First-principles data

At the r2SCAN+rVV10 level, Sr<sub>3</sub>Si<sub>2</sub>P<sub>4</sub> in C2/c, No. 15 shows an E<sub>hull</sub> of 0.0 meV per atom, a cohesive energy E<sub>c</sub> of 4.34 eV/atom and a D<sub>calc</sub> of 3.29 g/cc. At the r2SCAN with spin–orbit coupling level, holes in Al2SbAs in P-4m2 (remark: The undoped crystal's own electrons and holes change the coefficient by 10 μV/K or more up to 10¹⁸ per cm³ at 900 K, and the second set's often at heavier doping and lower temperature too. Those values hang on the gap, and on giving electrons and holes the same relaxation time. r2SCAN usually makes a gap too narrow. HSE06 gives these bands a gap of 1.14 eV) shows a peak relaxation-time-normalized power factor at 300 K with S at least 100 μV K⁻¹ in absolute value of 6.1 ×10¹⁰ W/(m K² s) and a peak relaxation-time-normalized power factor at 600 K with S at least 100 μV K⁻¹ in absolute value of 24 ×10¹⁰ W/(m K² s). At the DFT-LDA level, Al<sub>3</sub>Co<sub>3</sub>Ru<sub>3</sub>ZrHf<sub>2</sub> in Imm2, No. 44 shows a theoretical band gap of 0.00 eV. According to HSE06 hybrid DFT, Cu<sub>3</sub>CaLi<sub>4</sub>F<sub>12</sub> in Im-3, No. 204 has a magnitude of the largest Cu magnetic moment within atomic spheres of 0.81 Bohr magnetons. At the r2SCAN meta-GGA level, Zr<sub>6</sub>CoCl<sub>15</sub> in Im-3m, No. 229 shows an EFG tensor eigenvalue V<sub>zz</sub> for Co of 0.00 ×10²¹ V/m², an EFG tensor eigenvalue V<sub>zz</sub> for Zr of -5.42 ×10²¹ V/m², a η of the EFG at Zr of 0.00, a magnitude of the Zr quadrupole coupling constant of 23.1 MHz and a highest-frequency Zr NQR line of 6.92 MHz. At the r2SCAN+U level, VLa<sub>2</sub>BaO<sub>5</sub> in Immm, No. 71 shows a density-of-states mass of conduction electrons of 1.2 m_e, a 300 K effective density of conduction-band states N<sub>C</sub> of 3.4e+19 cm⁻³, a ΔE to next CB (same spin) of 0.68 eV, a hole eff. mass of 13 m_e, a valence band DOS mass of 12 m_e and an effective valence band density of states (300 K) of 1e+21 cm⁻³. According to r2SCAN meta-GGA, IrMg<sub>2</sub>Li in Fm-3m, No. 225 has a PDOS(E<sub>F</sub>) of iridium 5d orbitals per eV per atom of Ir of 0.36. At the r2SCAN meta-GGA level, Al<sub>4</sub>NbSc in F-43m, No. 216 (remark: without LO-TO splitting) shows a top zone-centre optical mode of 527 cm^-1. According to spin-polarised G0W0@r2SCAN, ReSc<sub>6</sub>O<sub>12</sub> in R-3, No. 148 (start: r²SCAN) has a G0W0 quasiparticle energy of the lowest unoccupied d level measured from E<sub>C</sub> (r2SCAN start) of 0.00 eV. At the r2SCAN meta-GGA level, CdAgY in C2/m, No. 12 (remark: doubtful: it relaxed to a cell whose proportions differ from the given one's by over 8%) shows a bulk modulus B of 68 GPa. At the HSE06 hybrid DFT level, MoSr<sub>3</sub>O<sub>6</sub> in P1, No. 1 shows a theoretical direct gap E<sub>g</sub>^dir of 3.67 eV and a theoretical band gap in the presence of spin-orbit coupling of 3.65 eV. According to r2SCAN meta-GGA, Ag<sub>2</sub>SrBS<sub>4</sub> in I-42m, No. 121 has a G of 25.4 GPa, a Young's modulus E of 67.3 GPa, a Poisson's ratio ν of 0.33, a D<sub>calc</sub> of 4.70 g/cc, a bulk modulus of 62.5 GPa and an A^U of 0.15. According to r2SCAN+U, Ca3Mn(SO4)2(OH)6·3H2O in P63/mmc (remark: without LO-TO splitting) has a top zone-centre optical mode of 3590 cm^-1. According to HSE06 hybrid DFT, ferberite (FeWO4) in P2/c has a theoretical band gap of 2.21 eV. At the r2SCAN+rVV10 level, ZnYTlS<sub>3</sub> in Cmcm, No. 63 shows a mean atomic volume of 24.1 Å³ per atom. At the r2SCAN meta-GGA level, G-La<sub>2</sub>Si<sub>2</sub>O<sub>7</sub> shows a bulk modulus B of 88 GPa. According to r2SCAN+rVV10, a random alloy of CdTe<sub>1−x</sub>S<sub>x</sub> (x = 0.886) in F-43m, No. 216 has an E<sub>mix</sub> of 11.3 meV per atom, an interaction parameter Ω of 0.223 eV per shared site, a D<sub>calc</sub> of 4.97 g/cc and a relative volume of mixing ΔV<sub>mix</sub>/V<sub>Vegard</sub> of -0.3 %. At the r2SCAN meta-GGA level, AuYbSb in P6<sub>3</sub>mc, No. 186 shows a PDOS(E<sub>F</sub>) of ytterbium 5d orbitals per eV per atom of Yb of 0.13, a PDOS(E<sub>F</sub>) of ytterbium 4f orbitals per eV per atom of Yb of 0.087, a PDOS(E<sub>F</sub>) of gold 5d orbitals per eV per atom of Au of 0.035, a PDOS(E<sub>F</sub>) of antimony 5s orbitals per eV per atom of Sb of 0.013 and a PDOS(E<sub>F</sub>) of antimony 5p orbitals per eV per atom of Sb of 0.087. At the DFT (PBEsol) level, the point defect Mn<sub>Sc</sub> in Al<sub>2</sub>ScLa in Fm-3m, No. 225 (1/8 substitution) shows a substitutional energy of 1.71 eV. According to r2SCAN with HSE06 band edges, interstitial Au in diamond cubic Si in Fd-3m (in the growth that favours it most) has a defect formation enthalpy with the Fermi energy at midgap of 2.81 eV. According to r2SCAN+rVV10, C12H7LaN2O7 in Cc has a m<sub>e</sub>* of 2.80 m_e. At the r2SCAN+rVV10 level, CmBr3 in Cmcm shows a net magnetisation of 0.00 μB per formula unit. At the r2SCAN meta-GGA level, IrRuTiMg in F-43m, No. 216 shows a formation energy per atom of -0.65 eV/atom. At the r2SCAN meta-GGA level, Ag<sub>5</sub>Cu<sub>2</sub>Pd<sub>5</sub> in C2/m, No. 12 shows an interband part of Im ε(ω) at a photon energy of 3 eV of 9.6 and an interband part of Im ε(ω) at a photon energy of 5 eV of 4.7.